GGA-PBEsol gives Mn4Co4BiSb3 (space group P-43m) (with the lattice vectors of Mn4Rh4BiSb3) a magnetic moment of 1.03 μ_B/atom.
HSE06 hybrid DFT predicts that TlBiO3 (space group R3c) has a magnetic moment of 0.00 μ_B/atom.
r2SCAN meta-GGA predicts that Mn2NbGa (space group P4/mmm) has a magnetic moment of 1.17 μ_B/atom.
r²SCAN+D3(BJ) predicts that V8O15 (space group P-1) (uniaxial strain ∥ [010]: +0.75%) has a magnetic moment of 0.43 μ_B/atom.
r2SCAN meta-GGA predicts that Tl2AuF8 (space group C2/m) has a magnetic moment of 0.00 μ_B/atom.
r²SCAN+U gives CoSO4·H2O (space group C2/c) a magnetic moment of 0.00 μ_B/atom.
AM05 gives AgMn2GaSe4 (space group I-42m) (with the lattice vectors of AgCd2GaSe4) a magnetic moment of 1.25 μ_B/atom.
r2SCAN meta-GGA predicts that RbMn(CN)3 (space group P21/c) has a magnetic moment of 0.25 μ_B/atom.